* C4H14Br2N2NiO6 in #14: HSE06 highest Ni on-site moment magnitude within atom-centered spheres 1.75 μ_B
* I6MnRb2Sn in #148: HSE06 highest Mn on-site moment magnitude within atom-centered spheres 4.61 μ_B
* MgMn4O8 in C2/m: HSE06 highest Mn on-site moment magnitude within atom-centered spheres 3.34 μ_B
* CLi3O7SiV in #11: HSE06 highest V on-site moment magnitude within atom-centered spheres 1.53 μ_B